r2SCANh gives ZnCd8Be7Si16As32 in I-4, tetragonal a total spin moment of 0.00 μB/formula unit.
r²SCAN gives Rh2SnSb in Pmc21 a total spin moment of 0.00 μB per formula unit.
r2SCAN+rVV10 predicts that Ag3Na3Sb2 in R-3m, rhombohedral has a magnetic moment per formula unit of 0.00 μB.
r2SCAN+rVV10 predicts that AgSe2 in Pa-3 has a net magnetic moment of 0.00 μB per formula unit.
PBEsol+SOC predicts that ludlamite (H8Fe3P2O12) (remark: other calculations of this phase find no net moment) has a net moment of 12.00 μB/formula unit.
r2SCAN+rVV10 gives Ga3Br5 in I41/acd, tetragonal a total magnetic moment per formula unit of 0.00 μB.
r2SCAN+rVV10 gives SnThLa2Se3 in Cc, monoclinic a net magnetic moment of 0.00 μB per formula unit.
r2SCAN+rVV10 gives PbLiAt3 in P3m1, trigonal a total moment μ_tot of 0.00 μB per formula unit.
LDA predicts that PtCo2Pd in C2/m, monoclinic (remark: another spin order may be lower) has a total magnetic moment of 4.16 μB per formula unit.
r²SCAN gives Rh7Yb4Ge6 in Im-3m, cubic (remark: the magnetic order is undecided) a net moment per formula unit of 1.59 μB.
r2SCAN+rVV10 predicts that Bi6TeO12 in R-3, rhombohedral has a total spin moment of 0.00 μB per formula unit.
r2SCAN+rVV10 gives PdCs2I2Br2 in Cmmm, orthorhombic a total magnetic moment per formula unit of 0.00 Bohr magnetons.